La3Pd7Ga2 (space group #139) by r2SCAN -> absorption of a small sphere in water (400 to 700 nm) 15 μm²/μm³, absorption of a small sphere in water (700 to 1350 nm) 6.9 μm²/μm³
Y4Ni2Zn5 (space group #10) by r2SCAN -> absorption of a small sphere in water (400 to 700 nm) 23 μm²/μm³, absorption of a small sphere in water (700 to 1350 nm) 5.0 μm²/μm³
dicalcium aluminate (space group #46), nitrogen dopant on an oxygen site, 8c site at fractional coordinates (0.14, 0.06, 0.48), growth optimized for forming this defect by r2SCAN with HSE06 band edges (remark: further charges may be stable) -> formation energy with Fermi level at valence band top (charge +3) 0.82 eV, formation energy with Fermi level at valence band top (charge +2) 0.67 eV, formation energy with Fermi level at valence band top (charge +1) 1.50 eV, formation energy with Fermi level at valence band top (charge 0) 2.23 eV, formation energy with Fermi level at valence band top (charge -1) 4.25 eV
non-crystalline Al-La-O-N (cation ratio Al:La = 73:27, N/(N+O) = 0.17) by r2SCAN+rVV10 (remark: a learned potential made the glass) -> harmonic heat capacity (100 K) 0.193 J/(g K), harmonic heat capacity (150 K) 0.301 J/(g K), harmonic heat capacity (200 K) 0.393 J/(g K), harmonic heat capacity (250 K) 0.466 J/(g K), harmonic heat capacity (300 K) 0.523 J/(g K), harmonic heat capacity (400 K) 0.600 J/(g K)
Mg2CdZn3Te6 (space group #156) by r2SCAN -> lattice constant a 4.445 Å, lattice constant c 21.97 Å, density 4.959 g/cm³, mean distance to the nearest neighbour 2.706 Å
niobium monosulfide (space group #225) by r2SCAN -> bulk modulus 168 GPa
V12PtGa3 (space group Pmmm) by r2SCAN -> shear modulus 76.2 GPa, Young's modulus 198 GPa, Poisson ratio 0.30, density 7.72 g/cm³, hydrostatic bulk modulus 164 GPa, universal anisotropy index 0.31
K3BS3 (space group #14) by r2SCAN+rVV10 -> bulk modulus 21 GPa
CsTl2Bi (space group #59) by HSE06 -> theoretical band gap with spin-orbit coupling 0.00 eV
InAlSeS2 (space group #36) by r2SCAN+rVV10 with independent particles and HSE06's gap -> spread of the onset of absorption between polarisations 0.19 eV, electronic permittivity by independent particles 6.03, absorption coefficient at 589 nm 0.00 per μm
wollastonite (calcium metasilicate) (space group #2), hydrogen interstitial by HSE06 -> transition level above valence band (+1/-1) 4.56 eV, transition level below conduction band (+1/-1) 2.10 eV
Ca2Ni2Ge2N (space group #12) by r2SCAN -> interband ε2 (0.5 eV) 45, interband ε2 (0.75 eV) 35, interband ε2 (1 eV) 26, interband ε2 (1.25 eV) 17, interband ε2 (1.5 eV) 13, interband ε2 (2 eV) 9.8
Mg4ZnGa2 (space group #166) by r2SCAN -> colour CIELAB (L*) 90, colour CIELAB (a*) -2, colour CIELAB (b*) 2, colour CIELAB (C*) 3
Y2TaO5 (space group #62) by r2SCAN -> density 6.98 g/cm³, energy above competing phases 151 meV/atom, cohesive energy 7.25 eV/atom, states at Fermi level 0.14 per eV per atom
InGaZnO4 (space group P2/m), vacancy of O next to a vacancy of Zn, an ordered alloy by PBE0 -> binding energy (positive if they attract) (v_O(+2) + v_Zn(-2) → v_O–v_Zn(0)) 1.98 eV
BaCa2Au2 (space group #36) by r2SCAN -> bulk modulus 30 GPa
Mg(H2SO4)2(HSO4)2 (space group #14), (001)-oriented surface, outermost layer O, subsurface H (out of HO2), 2 O (out of HO2), H (out of HO), O, a half layer of S, O (out of HO), O, H (out of HO2), 2 O (out of HO2) and Mg, from the bulk band edges by r2SCAN+rVV10 -> surface electron affinity 2.30 eV
Sc3Au4Ga2 (space group #12) by r2SCAN -> states at the Fermi level 0.42 per eV per atom
Ag5ZnGa2 (space group #55) by r2SCAN -> formation energy 0.02 eV/atom
MgV2S6 (space group #12) by PBEsol -> formation energy -0.72 eV/atom
Ba3Au2Ga2 (space group #71) by r2SCAN -> states at the Fermi level 0.53 per eV per atom
cadmium fluorosulfate (space group #147) by r2SCAN+rVV10 -> field gradient Vzz (Cd) -0.92 ×10²¹ V/m², field gradient's asymmetry (Cd) 0.00, field gradient Vzz (S) 8.11 ×10²¹ V/m², field gradient's asymmetry (S) 0.00, quadrupole coupling size (S) 13.6 MHz, highest NQR line (S) 6.80 MHz
Mg5ZrPd4 (space group #123) by r2SCAN -> mean Bader charge (Mg) 1.54 e, mean Bader charge (Zr) -0.88 e, mean Bader charge (Pd) -1.70 e
Ga4GeSe7 (space group #7) by r2SCAN+rVV10 -> formation energy -0.60 eV/atom